First-principles data

Within hybrid DFT (HSE06), CdTiTeO6 [P312] is found to have a density of 5.734 g/cm³, a mean distance to the nearest neighbour of 1.969 Å, a lattice constant a of 5.145 Å, a lattice constant c of 4.849 Å and a mean distance from the Ti site to its 6 nearest neighbours of 1.957 Å. Within r2SCAN+U, PbTiO4 [I41md, #109] is found to have a volume of 12.2 Å³/atom.